First-principles data

1. Hf2SnS4TeSe (Cm): rVV10 volume 26.0 Å³/atom
2. Sr2AgZn4Ga3 (P-4m2): r2SCAN meta-GGA unscreened plasma energy of free electrons 5.03 eV, least unscreened plasma energy over polarisations 4.40 eV, lowest plasmon 11.75 eV, plasmonic quality −ε1/ε2 at 633 nm 0.21, sunlight absorbed by an opaque piece 34 %, daylight through a 10 nm film 23 %